Calculated properties

| Compound | Symmetry | Theory | Result |
|---|---|---|---|
| Sr2V3O9 | Cc | r2SCAN+U | lattice vibrational entropy at 50 K 25 J/(mol K); lattice vibrational entropy at 100 K 85 J/(mol K); lattice vibrational entropy at 200 K 203 J/(mol K); lattice vibrational entropy at 298 K 298 J/(mol K); lattice vibrational entropy at 600 K 503 J/(mol K); lattice vibrational entropy at 1000 K 671 J/(mol K) |
| La2Cu5Al12 | R-3m | DFT (r2SCAN) | convex hull distance ΔE_hull 77 meV/atom; cohesive energy of the solid 4.02 eV atom⁻¹; DOS at the Fermi level 0.39 per eV per atom; bare electronic specific heat coefficient γ 17.3 mJ/(mol K²); ρ_calc 4.84 g/cm³ |